ScRh<sub>2</sub>NiB (P4/mmm) (+3% biaxial strain in the (110) plane, other dimensions held) was studied in DFT-HSE06, where its average DOS within approximately ±0.2 eV of the Fermi level equals 0.043 states/eV per atom, its energy difference ΔE with respect to the unstrained lattice equals 31.31 meV atom⁻¹ and its average in-plane stress (tensile positive) equals 12.12 GPa.
A 2D sheet of MoReS<sub>3</sub>Se (P2/m) (2 layers) was studied in DFT (LDA), where its average DOS within approximately ±0.2 eV of the Fermi level equals 0.514 states/eV per atom.
Mo<sub>4</sub>AlPt<sub>3</sub> (Amm2) was studied in DFT-PBEsol, where its average DOS within approximately ±0.2 eV of the Fermi level equals 0.617 states/eV per atom, its polycrystalline shear modulus in the Voigt-Reuss-Hill approximation equals 104.1 GPa, its E<sub>VRH</sub> equals 276.5 GPa, its Poisson's ratio (Voigt–Reuss–Hill average) equals 0.328, its longitudinal wave velocity of the polycrystalline aggregate equals 5.415 km s⁻¹ and its S-wave velocity of the polycrystalline material equals 2.741 km s⁻¹.
Zn<sub>3</sub>PdAg (C2/c) (on the lattice of Ni3PdAg) was studied in DFT-PBEsol, where its average DOS within approximately ±0.2 eV of the Fermi level equals 0.270 states/eV per atom.